{"formula": "CaRhAg", "sg": "Imma", "xc": "r2SCAN meta-GGA", "electrons per atom (filled shells, Rh 4d)": 8.7, "band centre from the Fermi level (filled shells, Rh 4d) [eV]": -1.83, "electrons per atom (filled shells, Ag 4d)": 9.8, "band centre from the Fermi level (filled shells, Ag 4d) [eV]": -5.19}